Simulation summary

orthorhombic F4ORb2Te in Cmcm by HSE06 → theoretical band gap 6.57 eV
orthorhombic BaCuIn5Pt in Imm2 by r²SCAN → unscreened Drude plasma frequency ħω_p 4.44 eV, lowest principal unscreened plasma frequency 3.82 eV, first (lowest) plasmon energy 11.24 eV, negative of the ratio of the real to the imaginary part of the permittivity at 633 nm 0.45, total solar absorptance of an opaque surface 34 %, visible transmittance T_vis at a film thickness of 10 nm 21 %
tetragonal Hf2SeSi2Te in P4mm by PBEsol (remark: doubtful) → ρph(300 K) in the ab plane 16.02 μΩ·cm, 300 K lattice-scattering resistivity along c 155.8 μΩ·cm, electron-phonon interaction constant lambda 0.103, mean free path le of conduction electrons at 300 K 28.48 nm
orthorhombic La4O4Se3 in Amm2, holes in the valence band by r2SCAN + spin-orbit coupling → S (600 K, doping 1e+18 cm⁻³) 723 μV K⁻¹, S (600 K, doping 1e+19 cm⁻³) 524 μV K⁻¹, S (600 K, doping 1e+20 cm⁻³) 326 μV K⁻¹, S (600 K, doping 1e+21 cm⁻³) 123 μV K⁻¹
D03 GaMn3 in Fm-3m, at 4 GPa by r²SCAN → theoretical density 7.674 g/cc, average nearest-neighbour interatomic distance 2.545 Å, minimum distance from Ga to any other atom 2.545 Å [experiment: GaMn3 (tetragonal, I4/mmm) at ambient pressure: density = 7184 kg/m³ (300 K, from X-ray cell)]
β-lead(II) oxide, Co_Pb, in the growth that favours it most by r2SCAN+rVV10 with HSE06 band edges → E_f(q = +3, EF = E_VBM) -0.53 eV, E_f(q = +2, EF = E_VBM) -1.16 eV, E_f(q = +1, EF = E_VBM) -0.44 eV, E_f(q = 0, EF = E_VBM) 1.17 eV, E_f(q = -1, EF = E_VBM) 4.04 eV, E_f(q = -2, EF = E_VBM) 7.40 eV
Cu2FeAlO4 in P312 by GAM → net magnetization 0.62 Bohr magnetons per atom
tetragonal Cu2Ge2Ho in I4/mmm by r²SCAN → unscreened Drude plasma frequency ħω_p 4.78 eV, lowest principal unscreened plasma frequency 4.44 eV, first (lowest) plasmon energy 16.35 eV, negative of the ratio of the real to the imaginary part of the permittivity at 633 nm 0.11, total solar absorptance of an opaque surface 44 %, visible transmittance T_vis at a film thickness of 10 nm 31 %
trigonal Mo2STe3 in P-3m1, -3% biaxial strain in the (0001) plane, other dimensions held by r2SCAN+rVV10 → lowest optical phonon frequency at Γ (imaginary shown as negative) 17.93 cm⁻¹
monoclinic O8Pt3Zn2 in C2/m by r²SCAN → maximum polar-mode LO frequency ωLO 699 cm⁻¹
monolayer WSi2N4/In(101) interface by r2SCAN+rVV10 → energy per unit area to separate the interface into unrelaxed slabs 0.311 J/m², sheet-to-surface distance 3.545 Å, WF of the contact 3.934 eV, change in vacuum level upon adsorption of the 2D material -0.302 eV
orthorhombic iron palladium (FePd) in Pmma by PBEsol (remark: without LO-TO splitting) → highest optical phonon frequency at Γ 243 cm⁻¹
monoclinic Ba3P2Se8 in P2_1/c, Se_i by DD-RSH-CAM → (2+/0) charge transition level above the VBM 0.68 eV, (2+/0) charge transition level below the CBM 1.77 eV, (0/2-) charge transition level above the VBM 2.00 eV, (0/2-) charge transition level below the CBM 0.45 eV
tetragonal MnMoRh14 in P4/mmm by r²SCAN → Mo 4d orbital occupancy per atom 5.0, EF-referenced center of mass of the occupied Mo 4d partial DOS -3.34 eV, Mn 3d orbital occupancy per atom 5.5, EF-referenced center of mass of the occupied Mn 3d partial DOS -2.82 eV, Rh 4d orbital occupancy per atom 8.2, EF-referenced center of mass of the occupied Rh 4d partial DOS -3.06 eV
Al3Ir/ZrO2 gate stack by r²SCAN (remark: a learned potential made the glass) → Φm,vac (separated metal slab) 4.094 eV, work per unit area to separate the interface without relaxation 2.300 J/m²
monoclinic F5Tl2V in C2/c by r2SCAN+U → V–F nearest-neighbor distance 1.91 Å, Tl–F nearest-neighbor distance 2.65 Å
tetragonal AsBrCa3Cl2 in P4/mmm by HSE06 → theoretical band gap 2.64 eV
Gd2IrO6 in P212121, at 600 K by r²SCAN → 100 × F_cubic/F_harmonic at classical thermal displacements 22, four-phonon scattering as a percentage of all scattering of heat-carrying phonons 7, coherence contribution to lattice thermal conductivity in percent 22
tetragonal BeCu2SiTe4 in I-42m by r2SCAN+rVV10 → single-axis rms displacement u_rms (Cu, 298 K) 0.117 Å, single-axis rms displacement u_rms (Be, 298 K) 0.112 Å, single-axis rms displacement u_rms (Si, 298 K) 0.094 Å, single-axis rms displacement u_rms (Te, 298 K) 0.094 Å
InS(010)/WSe2(0001) heterostructure by r2SCAN+rVV10 with HSE06 band edges → valence band step from WSe2 to InS -1.44 eV, conduction band step from WSe2 to InS -0.972 eV
AlP(110)/CuGaSe2(110) heterostructure, lattice match 2 by r2SCAN+rVV10 with HSE06 band edges (remark: this method missed its lab check) → valence band step from CuGaSe2 to AlP -0.71 eV, conduction band step from CuGaSe2 to AlP 0.19 eV
tetragonal BeHg3S4 in I-42m, at 300 K by r²SCAN → cutoff frequency for 50% of the phonon heat transport 24 cm⁻¹, cutoff frequency for 90% of the phonon heat transport 190 cm⁻¹
Ca9In4N in I4/m by r²SCAN (remark: metallic, and in good metals electrons carry most of the heat) → bulk-to-shear modulus ratio 2.52, longitudinal sound velocity vL 3.83 km/s, transverse acoustic velocity 1.95 km/s, mean sound speed 2.19 km/s, Debye temperature 210 K, minimum lattice thermal conductivity 0.45 W/(m K)
tetragonal CdCl2I2Tl2 in I4/mmm by r2SCAN+rVV10 → electron effective mass 0.34 m_0